Computed values

With r²SCAN+rVV10, we obtain for a random alloy of MoSe1.767Te0.233 in P63/mmc an average volume per atom of 21.4 Å³/atom. Calculations on SrAu10In2 in Fmmm with r2SCAN meta-GGA yield a formation energy of -0.25 eV/atom. Calculations on SrV4O9 in P4/n with r²SCAN+U yield a ρ_calc of 3.89 g/cm^3 and an energy above the lowest-energy combination of other phases of 17 meV per atom. With r2SCAN meta-GGA, we obtain for Y2Mo2Si2C in C2/m an elastic stiffness C46 of 8.9 GPa. Calculations on TaMnFeGe in F-43m with HSE06 hybrid DFT yield an optical dielectric constant of 20.5, an optical index n of 4.52, a birefringence of 0.000, a reflectance R (hν < E_g) of 0.407 and a high-frequency polarizability α_∞ of 10.5 Å³ per formula unit. With PBEsol with spin–orbit coupling, we obtain for Sc3Mg3PdPt2 in P-62m a T_c (μ* = 0.10) of 3.5 K and a T_c (μ* = 0.16) of 1.8 K. Calculations on a Fe7Zn(110) slab in I4/mmm (top layer Fe3Zn, then 4 Fe) with r2SCAN meta-GGA yield a vacuum work function of 3.77 eV. With r2SCAN meta-GGA, we obtain for LaNiCuAs2 in I-4m2 an unscreened free-electron (Drude) plasma energy of 4.10 eV, a first (lowest) plasmon energy of 15.51 eV, a solar absorptance α_s (opaque) of 46 %, a daylight transmittance of a 10 nm film of 34 %, a width of the energy range where the principal components of Re ε differ in sign of 0.00 eV and a mean interband ε″ (800–2500 nm) of 31. With r2SCAN meta-GGA, we obtain for Y2O3 in P21/m an electron DOS mass m_de of 1.1 m_0, an effective density of states at the conduction band edge at 300 K of 2.8e+19 per cm³, an energy separation between the two lowest conduction bands of 0.75 eV, a hole effective mass m_p* of 1.5 m_0, a density-of-states mass m_d* for holes of 2.0 m_0 and a N_V (300 K) of 7.1e+19 per cm³. With HSE06 hybrid DFT, we obtain for ordered Sn0.2Ge0.4Si0.4 in Imm2 a calculated minimum vertical band gap of 0.542 eV. Calculations on Ra3CaTa2O9 in P-3m1 with r2SCAN meta-GGA yield an average volume per atom of 15.2 Å³/atom. Calculations on half-Heusler ScPdBi (T = 600 K) with r2SCAN meta-GGA yield a heat-carrier mean free path (median) of 36 nm, a median speed of heat-carrying phonons of 2.0 km s⁻¹ and a median relaxation time τ of the heat carriers of 16 ps. Calculations on neutral V_Cd (site 2 of 5) in MgCd5STe5 in P3m1 (36 atoms per supercell, pure elements as reference) with r²SCAN+D3(BJ)-ATM yield an E_f of 2.74 eV. Calculations on interstitial C next to interstitial F in 4H-SiC in P63mc with r2SCAN meta-GGA (remark: the host may rearrange around C_i–F_i(+1)) yield a metastable (2+/1+) defect level above the top of the valence band of -0.18 eV. Calculations on Sm2DyYN4 in P2/m with r2SCAN meta-GGA yield a first-neighbor distance r(Dy–N) of 2.46 Å, a first-neighbor distance r(Y–N) of 2.47 Å and a first-neighbor distance r(Sm–N) of 2.51 Å. With r2SCAN meta-GGA, we obtain for a Cs4SiTe4(110) slab in P-43n a surface energy per unit area of 0.31 J m-2.